Calculated properties

Calculations on Sc2CuZn5 (Cmcm) with r²SCAN yield a scandium 3d occupation number per atom of 2.1, a centroid of the occupied Sc 3d PDOS (EF = 0) of -1.65 eV, a copper 3d occupation number per atom of 9.7, a centroid of the occupied Cu 3d PDOS (EF = 0) of -3.15 eV, a zinc 3d occupation number per atom of 10 and a centroid of the occupied Zn 3d PDOS (EF = 0) of -7.51 eV.
With r²SCAN, we obtain for orthorhombic gallium (Ga) (No. 63) a gallium 4s occupation number per atom of 1.1, a centroid of the occupied Ga 4s PDOS (EF = 0) of -5.74 eV, a gallium 4p occupation number per atom of 1.8 and a centroid of the occupied Ga 4p PDOS (EF = 0) of -4.24 eV.
Calculations on hexagonal MgZr2Cu6 (No. 191) with r²SCAN yield a zirconium 4d occupation number per atom of 3.4, a centroid of the occupied Zr 4d PDOS (EF = 0) of -2.17 eV, a copper 3d occupation number per atom of 9.7 and a centroid of the occupied Cu 3d PDOS (EF = 0) of -3.16 eV.
Calculations on Sc5Sb4Te (Immm) with r²SCAN+rVV10 yield a scandium 3d occupation number per atom of 1.8, a centroid of the occupied Sc 3d PDOS (EF = 0) of -2.65 eV, an antimony 5s occupation number per atom of 1.6, a centroid of the occupied Sb 5s PDOS (EF = 0) of -9.75 eV, an antimony 5p occupation number per atom of 4.0 and a centroid of the occupied Sb 5p PDOS (EF = 0) of -2.88 eV.
Calculations on trigonal Fr2PaCl6 (No. 164) with r²SCAN+rVV10 yield a protactinium 6d occupation number per atom of 2.2, a protactinium 5f occupation number per atom of 1.8, a centroid of the occupied Pa 5f PDOS (E_VBM = 0) of -1.65 eV, a chlorine 3p occupation number per atom of 5.4 and a centroid of the occupied Cl 3p PDOS (E_VBM = 0) of -4.05 eV.
With r²SCAN, we obtain for LaPt2Sn (P63/mmc) a tin 5s occupation number per atom of 1.4, a centroid of the occupied Sn 5s PDOS (EF = 0) of -8.17 eV, a tin 5p occupation number per atom of 2.8 and a centroid of the occupied Sn 5p PDOS (EF = 0) of -3.56 eV.
With r²SCAN+rVV10, we obtain for orthorhombic La3PSe6 (No. 36) a lanthanum 5d occupation number per atom of 1.8, a lanthanum 4f occupation number per atom of 0.2, a centroid of the occupied La 4f PDOS (E_VBM = 0) of -1.28 eV, a phosphorus 3p occupation number per atom of 2.9, a selenium 4p occupation number per atom of 4.6 and a centroid of the occupied Se 4p PDOS (E_VBM = 0) of -2.12 eV.
Calculations on tetragonal Ba2LaCu2NbO8 (No. 140) with r²SCAN+U yield a copper 3d occupation number per atom of 9.2, a centroid of the occupied Cu 3d PDOS (E_VBM = 0) of -3.54 eV, a niobium 4d occupation number per atom of 2.6, a centroid of the occupied Nb 4d PDOS (E_VBM = 0) of -4.12 eV, an oxygen 2p occupation number per atom of 5.1 and a centroid of the occupied O 2p PDOS (E_VBM = 0) of -2.35 eV.
Calculations on orthorhombic CuRhIrS4 (No. 74) with r²SCAN yield a copper 3d occupation number per atom of 9.6, a centroid of the occupied Cu 3d PDOS (EF = 0) of -2.36 eV, a rhodium 4d occupation number per atom of 7.8, a centroid of the occupied Rh 4d PDOS (EF = 0) of -2.77 eV, an iridium 5d occupation number per atom of 7.5 and a centroid of the occupied Ir 5d PDOS (EF = 0) of -3.06 eV.
Calculations on tetragonal NH4AgWS4 (No. 82) with r²SCAN+rVV10 yield a hydrogen 1s occupation number per atom of 0.4, a centroid of the occupied H 1s PDOS (E_VBM = 0) of -9.21 eV, a sulfur 3p occupation number per atom of 4.6 and a centroid of the occupied S 3p PDOS (E_VBM = 0) of -2.42 eV.
With r²SCAN+rVV10, we obtain for monoclinic C9H7Br2NO2 (No. 9) a carbon 2p occupation number per atom of 2.6, a centroid of the occupied C 2p PDOS (E_VBM = 0) of -5.47 eV, a hydrogen 1s occupation number per atom of 0.6, a centroid of the occupied H 1s PDOS (E_VBM = 0) of -5.76 eV, an oxygen 2p occupation number per atom of 4.4 and a centroid of the occupied O 2p PDOS (E_VBM = 0) of -4.68 eV.
Calculations on orthorhombic La4Ni13C4 (No. 65) with r²SCAN yield a lanthanum 5d occupation number per atom of 2.4, a centroid of the occupied La 5d PDOS (EF = 0) of -2.94 eV, a lanthanum 4f occupation number per atom of 0.3, a centroid of the occupied La 4f PDOS (EF = 0) of -2.06 eV, a nickel 3d occupation number per atom of 8.8 and a centroid of the occupied Ni 3d PDOS (EF = 0) of -2.05 eV.
Calculations on NaLiCaCl4 (Imma) with r²SCAN+rVV10 yield a chlorine 3p occupation number per atom of 5.8 and a centroid of the occupied Cl 3p PDOS (E_VBM = 0) of -1.14 eV.
With r²SCAN, we obtain for triclinic LaNiC (No. 2) a carbon 2p occupation number per atom of 3.1 and a centroid of the occupied C 2p PDOS (EF = 0) of -5.22 eV.
Calculations on 2H-NbSe2 (P63/mmc) with r²SCAN+rVV10 yield a niobium 4d occupation number per atom of 4.0, a selenium 4p occupation number per atom of 4.3 and a centroid of the occupied Se 4p PDOS (EF = 0) of -2.98 eV.
With r²SCAN+rVV10, we obtain for triclinic (NHXeSF5)(AsF6) (No. 2) an arsenic 4s occupation number per atom of 0.6, a centroid of the occupied As 4s PDOS (E_VBM = 0) of -9.48 eV, an arsenic 4p occupation number per atom of 0.9, a centroid of the occupied As 4p PDOS (E_VBM = 0) of -5.67 eV, a nitrogen 2p occupation number per atom of 3.7 and a centroid of the occupied N 2p PDOS (E_VBM = 0) of -3.21 eV.
Calculations on hexagonal Sc6AlBi2 (No. 189) with r²SCAN yield a bismuth 6p occupation number per atom of 4.1 and a centroid of the occupied Bi 6p PDOS (EF = 0) of -3.30 eV.
Calculations on LaMgInSe3 (Cmcm) with r²SCAN+rVV10 yield a selenium 4p occupation number per atom of 4.8 and a centroid of the occupied Se 4p PDOS (E_VBM = 0) of -2.15 eV.
With r²SCAN, we obtain for orthorhombic Bi3AlO6 (No. 36) an oxygen 2p occupation number per atom of 5.1 and a centroid of the occupied O 2p PDOS (E_VBM = 0) of -2.56 eV.
Calculations on monoclinic C12H8O2N4 (No. 12) with r²SCAN+rVV10 yield a carbon 2p occupation number per atom of 2.6, a centroid of the occupied C 2p PDOS (E_VBM = 0) of -5.09 eV, a hydrogen 1s occupation number per atom of 0.7, a centroid of the occupied H 1s PDOS (E_VBM = 0) of -6.35 eV, an oxygen 2p occupation number per atom of 4.5 and a centroid of the occupied O 2p PDOS (E_VBM = 0) of -3.60 eV.
Calculations on Ca6Pt5Ag (Cmmm) with r²SCAN yield a platinum 5d occupation number per atom of 9.5, a centroid of the occupied Pt 5d PDOS (EF = 0) of -2.66 eV, a silver 4d occupation number per atom of 9.9 and a centroid of the occupied Ag 4d PDOS (EF = 0) of -5.17 eV.
With r²SCAN, we obtain for Cu2Ta4O11 (C2/c) a copper 3d occupation number per atom of 9.7, a centroid of the occupied Cu 3d PDOS (E_VBM = 0) of -1.17 eV, a tantalum 5d occupation number per atom of 2.3, a centroid of the occupied Ta 5d PDOS (E_VBM = 0) of -6.01 eV, an oxygen 2p occupation number per atom of 4.9 and a centroid of the occupied O 2p PDOS (E_VBM = 0) of -4.78 eV.
With r²SCAN, we obtain for orthorhombic BaYCu10 (No. 47) a barium 5p occupation number per atom of 6.0, a centroid of the occupied Ba 5p PDOS (EF = 0) of -13.54 eV, an yttrium 4d occupation number per atom of 2.2, a centroid of the occupied Y 4d PDOS (EF = 0) of -2.84 eV, a copper 3d occupation number per atom of 9.8 and a centroid of the occupied Cu 3d PDOS (EF = 0) of -3.13 eV.
Calculations on orthorhombic Y3SbSe (No. 62) with r²SCAN+rVV10 yield a selenium 4p occupation number per atom of 4.5 and a centroid of the occupied Se 4p PDOS (EF = 0) of -5.02 eV.